With r2SCAN meta-GGA, we obtain for Cs2BrClF2 in Cmmm a cell volume V (24 atoms) of 718.3 Å³.